Calculated properties

BeTe2O3F4 [Pmn21] by HSE06+D3 -> calculated band gap 5.53 eV
orthorhombic Mn₂SnS₄ [#65], shear strain of +2.25% between the [010] and [100] directions by MACE-MPA-0 (machine-learned potential) -> ΔE vs. the undeformed cell 1.152 meV atom⁻¹, tangential stress 0.810 GPa
orthorhombic Mg₆Ag₂In [#71] by r2SCAN meta-GGA -> unscreened free-electron (Drude) plasma energy 4.88 eV, lowest principal unscreened plasma frequency 4.63 eV, lowest-energy plasmon 10.14 eV, plasmonic FOM (−Re ε/Im ε) at 633 nm 1.7, absorptance averaged over the solar spectrum in the opaque limit 17 %, daylight transmission at 10 nm thickness 21 %
orthorhombic ordered Ba₁.₅Sr₀.₅Ge [#72] by r2SCAN meta-GGA -> effective mass of electrons 0.14 m_0
orthorhombic Lu₇Ni₂Te₂ [#44] by r2SCAN meta-GGA -> net magnetization 0.04 μB per atom
Ca2ZnSi2O7 [P-421m], (110) surface, ending in SiO over 2 O and, on the other side, ending in Ca over 2 O by r2SCAN meta-GGA -> surface energy averaged over both terminations 1.23 J m⁻², ESS − EV (filled surface states) 0.43 eV, depth of empty surface states below the conduction band minimum 0.68 eV, tensile surface stress averaged over both faces and all in-plane directions -0.4 N/m
rhombohedral Mg₂ScNbO₆ [#146], hole carriers by r2SCAN+SOC -> max. power factor/τ (T = 300 K) 20 ×10¹⁰ W/(m K² s), max. power factor/τ (T = 600 K) 27 ×10¹⁰ W/(m K² s), max. power factor/τ (T = 900 K) 27 ×10¹⁰ W/(m K² s)
triclinic C₁₆H₃₀N₄O₂S₂ [#2] by r2SCAN+rVV10 -> shear elastic modulus 5.8 GPa, tensile modulus 15.1 GPa, lateral contraction ratio ν 0.31, volumetric mass density 1.36 g/cm³, bulk modulus B 12.9 GPa, universal anisotropy factor AU 1.7
orthorhombic La₂CoCu₃ [#25] by r2SCAN meta-GGA -> Vzz at the Co nucleus 2.82 ×10²¹ V/m², quadrupole asymmetry parameter for cobalt 0.86, magnitude of e²qQ/h at the Co site 28.6 MHz, max. NQR freq. (Co) 5.64 MHz
monoclinic Ba₂GaGe [#11] by r2SCAN meta-GGA -> plasma frequency 0.31 eV, vF,rms 1.66 ×10⁵ m/s, product of resistivity and mean free path 920 ×10⁻¹⁶ Ω m², lowest free-carrier plasma energy 0.26 eV, largest principal plasma frequency 0.38 eV, figure of merit ρλ along the optimal transport axis 709 ×10⁻¹⁶ Ω m²
orthorhombic BaSrGeO₄ [#19], mobile electrons by r2SCAN+SOC -> Seebeck coefficient (1e+18 cm⁻³ doping, 600 K) -469 μV K⁻¹, Seebeck coefficient (1e+19 cm⁻³ doping, 600 K) -275 μV K⁻¹, Seebeck coefficient (1e+20 cm⁻³ doping, 600 K) -108 μV K⁻¹
monoclinic BaTe₃O₇ [#14] by r2SCAN meta-GGA -> lattice vibrational free energy at 50 K 58 meV atom⁻¹, lattice vibrational free energy at 100 K 54 meV atom⁻¹, lattice vibrational free energy at 200 K 40 meV atom⁻¹, lattice vibrational free energy at 298 K 18 meV atom⁻¹, lattice vibrational free energy at 600 K -88 meV atom⁻¹, lattice vibrational free energy at 1000 K -284 meV atom⁻¹
CmCd3P3 [P63/mmc] by HSE06 hybrid DFT -> calculated band gap 1.15 eV
ruthenium dioxide (110) (P4₂/mnm)/SrNiF₆(112̄0) (R3̄m) by r2SCAN+rVV10 -> shortest distance across the interface 2.05 Å, interfacial dipole shift -2.02 eV
rhombohedral KZn₂(BO₃)Cl₂ [#155], hole carriers by r2SCAN+SOC -> Seebeck coefficient (1e+18 cm⁻³ doping, 300 K) 675 μV K⁻¹, Seebeck coefficient (1e+19 cm⁻³ doping, 300 K) 477 μV K⁻¹, Seebeck coefficient (1e+20 cm⁻³ doping, 300 K) 279 μV K⁻¹, Seebeck coefficient (1e+21 cm⁻³ doping, 300 K) 94 μV K⁻¹
Ca2AuN [R-3m] by GGA-PBEsol -> softest optical mode frequency at q = 0 (negative if unstable) 76.10 cm⁻¹
monoclinic Li₂LaScTe₄ [#10] by r2SCAN meta-GGA -> avg. NN distance at the Sc site (6 neighbors) 2.995 Å
rhombohedral PdHg₂Zn₂ [#166] by GGA-PBEsol -> volume per atom 16.7 Å3/atom
barium bromide (100) (Pnma)/scandium oxide (100) (Ia3̄) by r2SCAN+rVV10 -> interface separation energy 0.874 J m⁻², shortest distance across the interface 2.45 Å, interfacial dipole shift 0.557 eV
LaYO2(O2) [Cm] by r2SCAN meta-GGA -> powder SHG coefficient 3.44 pm/V, largest second-harmonic generation d coefficient for all-parallel polarisations 8.12 pm/V, Miller δ 0.123 pm/V
PtSe4 [P21/c] by HSE06+SOC -> 300 K conductivity-to-relaxation-time ratio (undoped) 10 ×10¹⁸ per Ω m s, 600 K conductivity-to-relaxation-time ratio (undoped) 14 ×10¹⁸ per Ω m s, 900 K conductivity-to-relaxation-time ratio (undoped) 19 ×10¹⁸ per Ω m s
tetragonal ordered Ta₁.₈Nb₀.₂O₅ [#82] by r2SCAN shifted to the HSE06 gap -> static index of refraction (electronic only) 2.08, electronic dielectric constant 4.33, RI at 589 nm 2.14, birefringence in the long-wavelength limit 0.066, birefringence Δn at 589 nm 0.073, Abbe coefficient 27
monoclinic ordered Ti₀.₅Zr₀.₅S₀.₅Se₁.₅ [#6] by r2SCAN+D3(BJ) -> median photon energy of the optical transitions 2.083 eV
(101)-oriented orthorhombic ErCoSi surface [#62] by RPBE -> adsorption energy of atomic nitrogen at the GGA-RPBE level -0.85 eV
Fe5Si2B [I4/mcm], (112) surface by r2SCAN meta-GGA -> surface energy per unit area 1.99 J m⁻²
(101̄7)-oriented rhombohedral PbSnTe₂ surface [#166] by r2SCAN meta-GGA -> surface energy per unit area 0.23 J m⁻²
orthorhombic Ba₄Ag₃In [#25] by r2SCAN meta-GGA -> stiffness coefficient c11 29.4 GPa, stiffness coefficient c12 19.1 GPa, stiffness coefficient c13 17.2 GPa, stiffness coefficient c22 42.3 GPa, stiffness coefficient c23 15.6 GPa, stiffness coefficient c33 30.6 GPa
Sr3Al2O6 [P21] by G0W0@r2SCAN -> calculated G0W0 band gap 5.67 eV; vs lab value: Sr3Al2O6 (Pa-3): band gap 6.3 eV
tetragonal Zr₃GeO₈ [#121], Nb substituting for Zr (Nb_Zr), 2a position with (x, y, z) = (0, 0, 0) by r2SCAN with HSE06 band edges -> transition level ε(0/+) measured from the VBM 3.39 eV, transition level ε(0/+) measured down from the CBM 2.34 eV, transition level ε(-/0) measured from the VBM 4.81 eV
monoclinic HfO2 [P21/c], Mg on Hf's site next to interstitial Li by r2SCAN meta-GGA -> metastable transition level ε(-/0) measured from the VBM 0.12 eV
Fe2Ni3Cu [P4/mmm], +0.75% biaxial strain in the (110) plane by GGA-PBEsol -> strain perpendicular to the (110) plane -0.985 %
trigonal Ac₂S₂Te [#164] by r2SCAN meta-GGA -> E_f -2.39 eV/atom